Computed values

compound	space group	theory	remark	result
Mn5PdPt4	P4/m, #83	r2SCAN	-	highest magnetic moment on any atom 4.06 μB; magnetisation μ0M 0.00 T; magnitude of the spin polarization at the Fermi level 0.00 %; energy gain of the FM state over the most stable alternative spin configuration -182 meV per magnetic atom
Li5Nb6O18	P1	r2SCAN	the magnetic order is undecided	highest magnetic moment on any atom 0.71 μB; magnetisation μ0M 0.04 T; energy gain of the FM state over the most stable alternative spin configuration 0.0 meV per magnetic atom
MnInAl2	P4/nmm, #129	r2SCAN	the magnetic order is undecided	highest magnetic moment on any atom 3.18 μB; magnetisation μ0M 0.05 T; magnitude of the spin polarization at the Fermi level 2 %; energy gain of the FM state over the most stable alternative spin configuration -40 meV per magnetic atom
FeHf14ZrO32	P1, #1	r2SCAN	the magnetic order is undecided	highest magnetic moment on any atom 3.17 μB; magnetisation μ0M 0.08 T; energy gain of the FM state over the most stable alternative spin configuration 0.0 meV per magnetic atom
La2InTe	Fm-3m	r2SCAN	-	highest magnetic moment on any atom 0.27 μB; magnetisation μ0M 0.05 T; magnitude of the spin polarization at the Fermi level 23 %; energy gain of the FM state over the most stable alternative spin configuration 9 meV per magnetic atom
NiTiTeO6	P312, #149	r2SCAN+U	-	highest magnetic moment on any atom 1.76 μB; magnetisation μ0M 0.00 T; energy gain of the FM state over the most stable alternative spin configuration -4 meV per magnetic atom
Ti2SnO4	P21/c	r2SCAN+U+rVV10	-	highest magnetic moment on any atom 0.67 μB; magnetisation μ0M 0.00 T; energy gain of the FM state over the most stable alternative spin configuration -21 meV per magnetic atom
Ti2VW	F-43m	r2SCAN	-	highest magnetic moment on any atom 1.13 μB; magnetisation μ0M 0.44 T; magnitude of the spin polarization at the Fermi level 4 %; energy gain of the FM state over the most stable alternative spin configuration 39 meV per magnetic atom
CuAu2O4	Cmmm, #65	r2SCAN	-	highest magnetic moment on any atom 0.57 μB; magnetisation μ0M 0.00 T; energy gain of the FM state over the most stable alternative spin configuration -11.1 meV per magnetic atom
La5YGe4	P1, #1	r2SCAN	the magnetic order is undecided	highest magnetic moment on any atom 0.06 μB; magnetisation μ0M 0.00 T; magnitude of the spin polarization at the Fermi level 1 %
BaCe2EuO6	Pmc2_1, #26	HSE06	the magnetic order is undecided	highest magnetic moment on any atom 6.76 μB; magnetisation μ0M 0.50 T; energy gain of the FM state over the most stable alternative spin configuration 0.0 meV per magnetic atom
CrZnP2	P6_3/mmc, #194	r2SCAN	-	highest magnetic moment on any atom 2.17 μB; magnetisation μ0M 0.00 T; magnitude of the spin polarization at the Fermi level 0.00 %; energy gain of the FM state over the most stable alternative spin configuration -180.6 meV per magnetic atom